tetragonal Al7 Ge4 Ir1 Y2 (space group P-42$_{1}$m, tetragonal) | r2SCAN meta-GGA | minimum Al–Ge interatomic distance: 2.47 Å | minimum Ir–Al interatomic distance: 2.49 Å | minimum Y–Ge interatomic distance: 3.08 Å
Cu$_{12}$Sb$_{4}$S$_{13}$ tetrahedrite | RPBE | net magnetization: 0.06 μ_B/atom
monoclinic C$_{22}$H$_{14}$BrN$_{3}$ (space group Cc, monoclinic) | r²SCAN+rVV10 | electron density-of-states effective mass: 18 m_0 | conduction band effective density of states N$_{c}$ at 300 K: 1.9e+21 cm^-3 | energy separation between the two lowest conduction bands: 0.00 eV | m$_{h}$*: 16 m_0 | hole DOS effective mass: 8.5 m_0 | effective density of states in the valence band at 300 K: 6.2e+20 cm^-3
trigonal Ca3 Se2 Te1 (space group P-3m1, trigonal), P = 3 GPa | DFT (PBEsol) (remark: without LO-TO splitting) | highest phonon wavenumber at q = 0 (without LO–TO splitting): 260 cm⁻¹
tetragonal Hf2 Sn1 (space group I4/mmm, tetragonal), +1.5% (001) biaxial strain | MACE-MPA-0 (machine-learned potential) | average volume per atom: 22.0 Å³ per atom
HfAgIn (space group Pmmn) | r2SCAN meta-GGA | unscreened Drude plasma frequency ħω_p: 4.28 eV | smallest principal Drude plasma energy ħω_p: 3.57 eV | energy of the lowest plasmon mode: 13.24 eV | opaque-surface solar absorptance α$_{sol}$: 45 % | visible light transmittance of a 10 nm film: 27 % | spectral width of the hyperbolic regime: 0.00 eV
orthorhombic Ba1 Ni5 Sb2 (space group Immm, orthorhombic) | r2SCAN meta-GGA | bulk resistivity times mean free path along the axis where the product is largest: 26.3 ×10⁻¹⁶ Ω m²
hexagonal Si1 V3 Zr2 (space group P6$_{3}$/mmc, hexagonal) | r2SCAN meta-GGA | Fermi-level density of states: 0.63 per eV per atom
rhombohedral Bi1 O6 Sr3 (space group R-3, rhombohedral), uniaxial strain ∥ [0001]: +1%, transverse dimensions constant | OFR2 | theoretical energy gap: 0.00 eV
monoclinic Ag2 Cu1 Zn3 (space group C2/m, monoclinic) | r2SCAN meta-GGA | imaginary part of the interband dielectric function at 0.5 eV: 46 | imaginary part of the interband dielectric function at 0.75 eV: 20 | imaginary part of the interband dielectric function at 1 eV: 10 | imaginary part of the interband dielectric function at 1.25 eV: 9.7 | imaginary part of the interband dielectric function at 1.5 eV: 11 | imaginary part of the interband dielectric function at 2 eV: 13
AgAlSe$_{2}$(101) (I-42d) covered by KMgH$_{3}$(110) (Pm-3m) | r²SCAN+rVV10 with HSE06 band edges | valence-band edge of KMgH$_{3}$ above that of AgAlSe$_{2}$: -1.06 eV | conduction-band edge of KMgH$_{3}$ above that of AgAlSe$_{2}$: 0.240 eV
rhombohedral Au3 Se1 Ta1 Te3 (space group R3m, rhombohedral) | MACE-MPA-0 (machine-learned potential) | frequency of the lowest Γ-point optical mode (negative values denote imaginary frequencies): 19.92 cm⁻¹
RbNaTl2Cl8 (space group I-4) | r²SCAN+rVV10 | rubidium 4p occupation number per atom: 6.0 | occupied Rb 4p band centre relative to the VBM: -7.90 eV | thallium 6s occupation number per atom: 1.0 | occupied Tl 6s band centre relative to the VBM: -5.67 eV | thallium 6p occupation number per atom: 1.3 | chlorine 3p occupation number per atom: 5.5
Th3Bi4 (space group I-43d) | HSE06 hybrid DFT | theoretical smallest direct band-gap energy E$_{g}$,dir: 0.56 eV | theoretical E$_{gap}$ with SO coupling: 0.00 eV
tetragonal Cu1 Nb1 Ti1 (space group P4/nmm, tetragonal) | r2SCAN meta-GGA | average volume per atom: 15.4 Å³ per atom
monoclinic Au6 Cu1 Sn1 (space group C2/m, monoclinic) | r2SCAN meta-GGA | bulk resistivity times mean free path along the axis where the product is largest: 18.1 ×10⁻¹⁶ Ω m²